Calculated properties

Ca2AgRuO6 (R3) / r2SCAN / Ag magnetic moment -0.43 Bohr magnetons / Ru magnetic moment 1.10 Bohr magnetons